First-principles data

| formula | symmetry | functional | unit cell volume [Å³] | number of formula units Z |
|---|---|---|---|---|
| iron antimonate | F222 | DFT-r2SCAN | 296.4 | 4 |